Within PBE, MnSbO4 (I41md) is found to have a net moment of 0.66 μB/atom.